First-principles data

According to r2SCAN meta-GGA, gadolinium bismuth oxide (Gd3Bi5O12) in I-43m, no. 217 has a Cv (T = 50 K) of 114 J/(mol K), a Cv (T = 100 K) of 224 J/(mol K), a Cv (T = 200 K) of 354 J/(mol K), a Cv (T = 298 K) of 416 J/(mol K), a Cv (T = 600 K) of 474 J/(mol K) and a Cv (T = 1000 K) of 490 J/(mol K).
At the r2SCAN meta-GGA level, thallium copper neptunium sulfide (Tl2Cu2NpS4) in C2/m, no. 12 shows a Cv (T = 50 K) of 96.3 J/(mol K), a Cv (T = 100 K) of 154.8 J/(mol K), a Cv (T = 200 K) of 200.7 J/(mol K), a Cv (T = 298 K) of 212.4 J/(mol K), a Cv (T = 600 K) of 221.4 J/(mol K) and a Cv (T = 1000 K) of 223.2 J/(mol K).
At the r2SCAN meta-GGA level, Ba2SeO5 in I4mm, no. 107 shows a Cv (T = 50 K) of 47.2 J/(mol K), a Cv (T = 100 K) of 88.0 J/(mol K), a Cv (T = 200 K) of 131.2 J/(mol K), a Cv (T = 298 K) of 156.8 J/(mol K), a Cv (T = 600 K) of 185.6 J/(mol K) and a Cv (T = 1000 K) of 194.4 J/(mol K).
At the r2SCAN+rVV10 level, barium copper arsenide (BaCuAs) in P63/mmc, no. 194 shows a Cv (T = 50 K) of 33.0 J/(mol K), a Cv (T = 100 K) of 58.2 J/(mol K), a Cv (T = 200 K) of 69.9 J/(mol K), a Cv (T = 298 K) of 72.6 J/(mol K), a Cv (T = 600 K) of 74.4 J/(mol K) and a Cv (T = 1000 K) of 74.7 J/(mol K).
At the r2SCAN meta-GGA level, cadmium beryllium selenide (CdBeSe2) in I-42d, no. 122 shows a Cv (T = 50 K) of 29.6 J/(mol K), a Cv (T = 100 K) of 56.0 J/(mol K), a Cv (T = 200 K) of 79.6 J/(mol K), a Cv (T = 298 K) of 88.8 J/(mol K), a Cv (T = 600 K) of 96.8 J/(mol K) and a Cv (T = 1000 K) of 98.8 J/(mol K).
At the r2SCAN+rVV10 level, cesium silver tantalum sulfide (Cs2AgTaS4) in Fddd, no. 70 shows a Cv (T = 50 K) of 90.4 J/(mol K), a Cv (T = 100 K) of 134.4 J/(mol K), a Cv (T = 200 K) of 172.0 J/(mol K), a Cv (T = 298 K) of 184.8 J/(mol K), a Cv (T = 600 K) of 195.2 J/(mol K) and a Cv (T = 1000 K) of 198.4 J/(mol K).
According to r2SCAN+U, lithium strontium cobalt fluoride (LiSrCoF6) in P21/c, no. 14 has a Cv (T = 50 K) of 38.7 J/(mol K), a Cv (T = 100 K) of 95.4 J/(mol K), a Cv (T = 200 K) of 162.9 J/(mol K), a Cv (T = 298 K) of 190.8 J/(mol K), a Cv (T = 600 K) of 215.1 J/(mol K) and a Cv (T = 1000 K) of 220.5 J/(mol K).
At the r2SCAN meta-GGA level, olivine-type Mg2SnS4 shows a Cv (T = 50 K) of 34.3 J/(mol K), a Cv (T = 100 K) of 87.5 J/(mol K), a Cv (T = 200 K) of 140.0 J/(mol K), a Cv (T = 298 K) of 156.8 J/(mol K), a Cv (T = 600 K) of 170.1 J/(mol K) and a Cv (T = 1000 K) of 172.9 J/(mol K).
According to r2SCAN meta-GGA, the Y-Nb-Rh-Bi compound YNbRh2Bi2 in Pmn21, no. 31 has a Cv (T = 50 K) of 51.6 J/(mol K), a Cv (T = 100 K) of 105.6 J/(mol K), a Cv (T = 200 K) of 136.2 J/(mol K), a Cv (T = 298 K) of 143.4 J/(mol K), a Cv (T = 600 K) of 148.2 J/(mol K) and a Cv (T = 1000 K) of 148.8 J/(mol K).
According to r2SCAN meta-GGA, caesium hexatantalate (Cs8Ta6O19) in I4/m, no. 87 has a Cv (T = 50 K) of 231 J/(mol K), a Cv (T = 100 K) of 376 J/(mol K), a Cv (T = 200 K) of 561 J/(mol K), a Cv (T = 298 K) of 663 J/(mol K), a Cv (T = 600 K) of 772 J/(mol K) and a Cv (T = 1000 K) of 802 J/(mol K).
According to r2SCAN meta-GGA, Mg6PdO8 in Fm-3m has a Cv (T = 50 K) of 12 J/(mol K), a Cv (T = 100 K) of 68 J/(mol K), a Cv (T = 200 K) of 201 J/(mol K), a Cv (T = 298 K) of 274 J/(mol K), a Cv (T = 600 K) of 345 J/(mol K) and a Cv (T = 1000 K) of 363 J/(mol K).
According to r2SCAN meta-GGA, Na2PdCl4 in P4/ncc has a Cv (T = 50 K) of 56.7 J/(mol K), a Cv (T = 100 K) of 112.0 J/(mol K), a Cv (T = 200 K) of 152.6 J/(mol K), a Cv (T = 298 K) of 163.8 J/(mol K), a Cv (T = 600 K) of 171.5 J/(mol K) and a Cv (T = 1000 K) of 173.6 J/(mol K).
According to r2SCAN+rVV10, sulvanite-type copper vanadium telluride (Cu3VTe4) in P-43m, no. 215 has a Cv (T = 50 K) of 72.8 J/(mol K), a Cv (T = 100 K) of 136.0 J/(mol K), a Cv (T = 200 K) of 178.4 J/(mol K), a Cv (T = 298 K) of 189.6 J/(mol K), a Cv (T = 600 K) of 196.8 J/(mol K) and a Cv (T = 1000 K) of 198.4 J/(mol K).
At the r2SCAN+rVV10 level, chalcostibite CuSbS2 in Pnma shows a Cv (T = 50 K) of 32.0 J/(mol K), a Cv (T = 100 K) of 60.0 J/(mol K), a Cv (T = 200 K) of 84.8 J/(mol K), a Cv (T = 298 K) of 92.4 J/(mol K), a Cv (T = 600 K) of 98.0 J/(mol K) and a Cv (T = 1000 K) of 99.2 J/(mol K).
At the r2SCAN meta-GGA level, Sc4ZrN4 in I4/m shows a Cv (T = 50 K) of 11.7 J/(mol K), a Cv (T = 100 K) of 55.8 J/(mol K), a Cv (T = 200 K) of 136.8 J/(mol K), a Cv (T = 298 K) of 175.5 J/(mol K), a Cv (T = 600 K) of 210.6 J/(mol K) and a Cv (T = 1000 K) of 219.6 J/(mol K).
At the r2SCAN+rVV10 level, potassium niobium sulfide (K3NbS4) in Pnma, no. 62 shows a Cv (T = 50 K) of 76.0 J/(mol K), a Cv (T = 100 K) of 132.0 J/(mol K), a Cv (T = 200 K) of 170.4 J/(mol K), a Cv (T = 298 K) of 184.0 J/(mol K), a Cv (T = 600 K) of 195.2 J/(mol K) and a Cv (T = 1000 K) of 197.6 J/(mol K).
According to r2SCAN+rVV10, K2Cd(SeCN)4·2H2O in C2/c has a Cv (T = 50 K) of 145 J/(mol K), a Cv (T = 100 K) of 237 J/(mol K), a Cv (T = 200 K) of 330 J/(mol K), a Cv (T = 298 K) of 374 J/(mol K), a Cv (T = 600 K) of 430 J/(mol K) and a Cv (T = 1000 K) of 464 J/(mol K).
At the r2SCAN meta-GGA level, the La-Ag compound LaAg2 in Imma, no. 74 shows a Cv (T = 50 K) of 45.0 J/(mol K), a Cv (T = 100 K) of 64.5 J/(mol K), a Cv (T = 200 K) of 72.0 J/(mol K), a Cv (T = 298 K) of 73.5 J/(mol K), a Cv (T = 600 K) of 74.4 J/(mol K) and a Cv (T = 1000 K) of 74.7 J/(mol K).
According to r2SCAN meta-GGA, barium lanthanum silver sulfide (Ba2LaAg5S6) in C2/m, no. 12 has a Cv (T = 50 K) of 151 J/(mol K), a Cv (T = 100 K) of 249 J/(mol K), a Cv (T = 200 K) of 315 J/(mol K), a Cv (T = 298 K) of 333 J/(mol K), a Cv (T = 600 K) of 344 J/(mol K) and a Cv (T = 1000 K) of 347 J/(mol K).
At the r2SCAN meta-GGA level, LiCaAlN2 in P21/c shows a Cv (T = 50 K) of 5.0 J/(mol K), a Cv (T = 100 K) of 24.0 J/(mol K), a Cv (T = 200 K) of 64.5 J/(mol K), a Cv (T = 298 K) of 88.5 J/(mol K), a Cv (T = 600 K) of 113.5 J/(mol K) and a Cv (T = 1000 K) of 120.5 J/(mol K).
According to r2SCAN meta-GGA, CsAlBP2O8(OH) in P21/c, no. 14 has a Cv (T = 50 K) of 36 J/(mol K), a Cv (T = 100 K) of 82 J/(mol K), a Cv (T = 200 K) of 164 J/(mol K), a Cv (T = 298 K) of 219 J/(mol K), a Cv (T = 600 K) of 308 J/(mol K) and a Cv (T = 1000 K) of 342 J/(mol K).
According to r2SCAN meta-GGA, K2NiF4-type calcium orthosilicate (Ca2SiO4) in I4/mmm, no. 139 has a Cv (T = 50 K) of 7.7 J/(mol K), a Cv (T = 100 K) of 39.9 J/(mol K), a Cv (T = 200 K) of 95.9 J/(mol K), a Cv (T = 298 K) of 126.7 J/(mol K), a Cv (T = 600 K) of 159.6 J/(mol K) and a Cv (T = 1000 K) of 168.7 J/(mol K). Measurements on Ca2SiO4 (γ, Pnma) find a heat capacity of 126.8 J/(mol K) (298.15 K).
At the r2SCAN+rVV10 level, NaI in Fm-3m shows a Cv (T = 50 K) of 28.2 J/(mol K), a Cv (T = 100 K) of 41.8 J/(mol K), a Cv (T = 200 K) of 47.6 J/(mol K), a Cv (T = 298 K) of 48.8 J/(mol K), a Cv (T = 600 K) of 49.6 J/(mol K) and a Cv (T = 1000 K) of 49.8 J/(mol K). In experiments on it, the heat capacity is 52.083 J/(mol K) (298 K).
At the r2SCAN+rVV10 level, silver copper aluminum telluride (AgCuAl2Te4) in I-42m, no. 121 shows a Cv (T = 50 K) of 80.8 J/(mol K), a Cv (T = 100 K) of 135.2 J/(mol K), a Cv (T = 200 K) of 176.0 J/(mol K), a Cv (T = 298 K) of 188.0 J/(mol K), a Cv (T = 600 K) of 196.8 J/(mol K) and a Cv (T = 1000 K) of 198.4 J/(mol K).